Computed values

CuNbTi (P4/nmm) by r²SCAN => width of the hyperbolic range of photon energy 0.00 eV, chroma C* 4, lightness L* 81, redness a* 4, yellowness b* 2, least plasma energy over polarisations 3.66 eV
Ga3CoYGe (I4mm) by r²SCAN => width of the hyperbolic range of photon energy 0.00 eV, chroma C* 2, lightness L* 78, redness a* 1, yellowness b* 1, least plasma energy over polarisations 1.81 eV
TcTa4 (I4/m) by r²SCAN => width of the hyperbolic range of photon energy 0.00 eV, chroma C* 2, lightness L* 77.8, redness a* 2, yellowness b* 1, least plasma energy over polarisations 5.25 eV